Calculated properties

compound & space group & method & result \\
\hline
cubic Ta4Ni2C & No. 227 & r²SCAN & imaginary part of the interband dielectric function at 3 eV 16; imaginary part of the interband dielectric function at 5 eV 12 \\
tetragonal Ti5MoFe4 & No. 123 & r²SCAN & imaginary part of the interband dielectric function at 3 eV 29; imaginary part of the interband dielectric function at 5 eV 11 \\
orthorhombic Y3RhPt2In2Ge & No. 38 & r²SCAN & imaginary part of the interband dielectric function at 0.5 eV 54; imaginary part of the interband dielectric function at 0.75 eV 32; imaginary part of the interband dielectric function at 1 eV 20; imaginary part of the interband dielectric function at 1.25 eV 19; imaginary part of the interband dielectric function at 1.5 eV 13; imaginary part of the interband dielectric function at 2 eV 17 \\
monoclinic TaTeSe & No. 11 & r²SCAN+rVV10 & imaginary part of the interband dielectric function at 3 eV 4.8; imaginary part of the interband dielectric function at 5 eV 10 \\
tetragonal La2PdPt4Sb3 & No. 115 & r²SCAN & imaginary part of the interband dielectric function at 0.5 eV 54; imaginary part of the interband dielectric function at 0.75 eV 31; imaginary part of the interband dielectric function at 1 eV 21; imaginary part of the interband dielectric function at 1.25 eV 18; imaginary part of the interband dielectric function at 1.5 eV 19; imaginary part of the interband dielectric function at 2 eV 17 \\
tetragonal TiSnSe & No. 129 & r²SCAN & imaginary part of the interband dielectric function at 0.5 eV 6.8; imaginary part of the interband dielectric function at 0.75 eV 11; imaginary part of the interband dielectric function at 1 eV 17; imaginary part of the interband dielectric function at 1.25 eV 20; imaginary part of the interband dielectric function at 1.5 eV 19; imaginary part of the interband dielectric function at 2 eV 21 \\